DFT results

the free ion's multiplets gives orthorhombic YbSBr [Pmmn, orthorhombic] a free-ion μ_eff of the f ion at 300 K of 4.5 μ_B.